SrIrRh (space group Imma, No. 74)
functional: MS-B86bl
cell volume per atom: 19.0 Å^3/atom

CaMgSi2P4 (space group I-4, No. 82)
functional: r²SCAN
E_hull: 65 meV/atom
cohesive energy per atom: 3.94 eV/atom
ρ: 2.39 g/cm³

NaBH4 (sodium tetrahydroborate) (space group P42/nmc, No. 137)
functional: r²SCAN
electron polaron coupling constant α: 3.63
E_b (electron polaron): 151 meV
electron-polaron mass m_pol: 1.3 m₀
valence-band Fröhlich constant: 6.80
⟨ħω_LO⟩: 39 meV

Zr3AuZn8 (space group R3m, No. 160)
functional: r²SCAN
density of electronic states at ε_F: 0.51 per eV per atom

C15 ZrZn2
functional: r²SCAN
elastic stiffness C11: 206 GPa
elastic stiffness C12: 66.8 GPa
elastic stiffness C44: 75.2 GPa

SrNiSi3 (space group Fmm2, No. 42)
functional: MACE-MPA-0 (machine-learned potential)
cell volume per atom: 17.5 Å^3/atom

AcFeTh2N5 (space group I4/mcm, No. 140)
functional: r²SCAN
magnitude of the Th quadrupole coupling constant: 2235 MHz
highest Th NQR frequency: 646 MHz

Ba4SrAu2S7O (space group Cm, No. 8), -1.5% biaxial strain parallel to (100)
functional: HSE
lowest ω_opt(Γ) (< 0 if imaginary): 28.14 cm-1

Lu3Y5O12 (space group P1, No. 1)
functional: r²SCAN
refractive index with the optical electric field at polar angle 27° from the z-axis and azimuthal angle 162° from the x-axis: 1.946
refractive index with the optical electric field at polar angle 63° from the z-axis and azimuthal angle −25° from the x-axis: 1.948
refractive index with the optical electric field at polar angle 87° from the z-axis and azimuthal angle 67° from the x-axis: 1.949

AuRhO2 (space group P63/mmc, No. 194)
functional: r²SCAN
static dielectric constant ε_0: 13.5

Rb3Ag3MgCl8 (space group R-3m, No. 166)
functional: r²SCAN+rVV10 shifted to the HSE06 gap
refractive index for 589 nm light polarised normal to the c axis: 1.74
refractive index along the c axis at 589 nm: 1.72

(NH4)2NaAlF6 (space group Fm-3m), electrons
functional: r²SCAN with spin–orbit coupling
peak relaxation-time-normalized power factor at 300 K: 3.1 ×10¹⁰ W/(m K² s)
peak relaxation-time-normalized power factor at 600 K: 8.5 ×10¹⁰ W/(m K² s)
peak relaxation-time-normalized power factor at 900 K: 16 ×10¹⁰ W/(m K² s)

Cr3Rh (space group Pm-3n), (111) surface, ending in Rh over 3 Cr and, on the other side, ending in 3 Cr over Rh
functional: r²SCAN
avg. surface energy γ_s: 2.17 J/m²
average isotropic surface stress (positive = tensile): 0.4 N/m

RbSc(SeO3)2 (space group P63mc, No. 186)
functional: r²SCAN
remark: signs depend on the cell's orientation
purely electronic Pockels coefficient r33: 0.61 pm/V
purely electronic Pockels coefficient r51: 0.14 pm/V
purely electronic Pockels coefficient r13: 0.11 pm/V

Rb3PO4 (trirubidium phosphate) (space group Pnma, No. 62)
functional: HSE
high-frequency dielectric constant ε_∞: 2.37
refractive index (RI): 1.54
Δn: 0.005
reflectance R (hν < E_g): 0.045
electronic contribution to the polarizability: 11.4 Å³ per formula unit

Zn2GeSiP4 (space group I-4, No. 82)
functional: Boltzmann equation in r²SCAN
coherence fraction κ_C/(κ_P + κ_C) at 300 K from r2SCAN BTE calculations: 0.30 %
ratio of largest to smallest principal lattice thermal conductivity at 300 K from the phonon Boltzmann equation at the r²SCAN level: 1.06
worst-direction phonon thermal conductivity k_ph at 300 K (Boltzmann transport, r2SCAN): 29.44 W/mK
average phonon linewidth-to-frequency ratio at 300 K from the Boltzmann transport equation with r2SCAN: 0.74 %
lattice thermal conductivity (κ_xx + κ_yy + κ_zz)/3 at 300 K in r2SCAN: 30.65 W/mK

Ca2CuRh3O8 (space group Cm, No. 8)
functional: PBEsol+U
elastic stiffness C46: -3.5 GPa

Ag3HfF7 (space group Cm)
functional: M06
computed E_g: 4.08 eV

Ca12Au5N2 (space group C2/m, No. 12)
functional: r²SCAN
formation energy: -0.71 eV/atom

K4LiNp3O12 (space group I4/mmm)
functional: r²SCAN+U
maximum local spin magnetic moment μ_spin within a sphere: 0.92 μB
average spin splitting in the highest 1 eV of occupied states: 0.022 eV
mean spin splitting ⟨ΔE_s⟩ of the empty bands (lowest 1 eV): 0.013 eV
relative energy of the lowest-lying non-altermagnetic spin structure (lowest altermagnet taken as zero): 0.2 meV per magnetic atom

Ba3Co(CN)3 (space group P63/m, No. 176)
functional: r²SCAN
electric field gradient V_zz at Ba: 11.6 ×10²¹ V/m²
barium electric field gradient (EFG) asymmetry parameter: 0.38
magnitude of the Ba quadrupole coupling constant: 66.2 MHz
highest Ba NQR frequency: 33.9 MHz
electric field gradient V_zz at Co: 1.50 ×10²¹ V/m²
cobalt electric field gradient (EFG) asymmetry parameter: 0.00

Al8NP7 (space group P-4m2, No. 115)
functional: r²SCAN
effective mass of electrons: 0.30 m₀

Ca4N2ClI (space group R-3m, No. 166), -2.4% biaxial strain parallel to (11-20)
functional: GGA-PBEsol
lowest ω_opt(Γ) (< 0 if imaginary): 70.28 cm-1

Pt2AgB (space group R-3m)
functional: r²SCAN
formation energy: -0.12 eV/atom

Ba2CaB2S6 (space group C2/m, No. 12)
functional: r²SCAN
computed direct band gap: 2.56 eV

V4SiC2S (space group P-6m2)
functional: r²SCAN
Bader partial charge averaged over V sites: 1.35 e
Bader partial charge averaged over Si sites: -0.77 e
Bader partial charge averaged over C sites: -1.74 e
Bader partial charge averaged over S sites: -1.15 e

Ca6GaN5 (space group P63/mcm, No. 193), neutral Ga vacancy, Ga-rich limit
functional: r²SCAN
defect formation enthalpy ΔH_f: 4.39 eV

Ga2Si2O7 (space group C2/m, No. 12)
functional: SevenNet-0 (machine-learned potential)
remark: without LO-TO splitting
top zone-centre optical mode: 1169 cm-1

LaRhIrO6 (space group P-31c, No. 163)
functional: r²SCAN
in-plane (ab) electron effective mass: 5.6 m₀

Mo2Ge3 (space group C2/m)
functional: r²SCAN
cell volume per atom: 15.3 Å^3/atom

Y2Au2Pb (space group P42/mnm, No. 136), (100) face, 15.9 Å thick layer
functional: HSEsol
computed E_g: 0.00 eV

Ca2CdP2 (space group Cmc21, No. 36)
functional: r²SCAN
high-frequency dielectric constant ε_∞: 8.31
ε_0 − ε_∞: 8.02
refractive index (RI): 2.88
Δn: 0.054
reflectance R (hν < E_g): 0.235
electronic contribution to the polarizability: 20.1 Å³ per formula unit